First-principles data

Within r²SCAN+U, La2MgMnO6 (R-3) is found to have a total spin moment of 0.00 μB per formula unit.
Within DFT (PBE), NiNbPAs (Pnma) is found to have a total spin moment of 0.00 μB per formula unit.
Within r2SCAN meta-GGA, Ca₄LaC₂ (I4/mmm) is found to have a total spin moment of 0.9 μB per formula unit.
LaPt2Al2 (I4/mmm) was studied in DFT (PBEsol), where its total spin moment equals 0.00 μB per formula unit.
Within r2SCAN meta-GGA, La2In3N5 (Cm) is found to have a total spin moment of 0.00 μB per formula unit.
Within r²SCAN+rVV10, NaGeSi₂As₃ (Pnma) is found to have a total spin moment of 0.00 μB per formula unit.
Within r2SCAN meta-GGA, Ca₂Al₃Si (R3̄m) is found to have a total spin moment of 0.00 μB per formula unit.
ZrMnSiH (P4/nmm) was studied in DFT (PBE), where its total spin moment equals 2.05 μB per formula unit.
CuFe (P6̄m2) was studied in DFT (PBE) (remark: another spin order may be lower), where its total spin moment equals 2.50 μB per formula unit.
Na5Sm2NbO8 (C2/m) was studied in HSE06 hybrid DFT (remark: 4f moments left out), where its total spin moment equals 0.00 μB per formula unit.
Fe₃Pt₂Ni (C2/m) was studied in HSE06 hybrid DFT, where its total spin moment equals 11.43 μB per formula unit.
Sn₂RuSe₆ (C2/m) was studied in r²SCAN+rVV10, where its total spin moment equals 0.00 μB per formula unit.
Zr₃TaN₄ (R3̄m) was studied in r2SCAN meta-GGA, where its total spin moment equals 0.00 μB per formula unit.
Within HISS, CuFeBr2I2 (C2) is found to have a total spin moment of 0.00 μB per formula unit.
Within r²SCAN+rVV10, Mg₅CrAs₄ (P3̄m1) (remark: the magnetic order is undecided) is found to have a total spin moment of 4.0 μB per formula unit.
LiSr₂Ge₆ (Amm2) was studied in r2SCAN meta-GGA, where its total spin moment equals 0.00 μB per formula unit.